Simulation summary

crystal & space group & method & energy above hull [meV/atom] & cohesive energy [eV/atom] & states at Fermi level [per eV per atom] & unenhanced Sommerfeld coefficient [mJ/(mol K²)] & density [g/cm³] & formation energy with spin-orbit coupling [eV/atom] \\
\hline
Hf2MoGa5 & I4/mmm & r²SCAN & 92 & 4.40 & 0.46 & 8.72 & 10.04 & -0.335 \\
Y$_{4}$TaN$_{5}$ & I4 & r²SCAN & 63 & 6.61 & 0.22 & 5.3 & 7.36 & -1.774 \\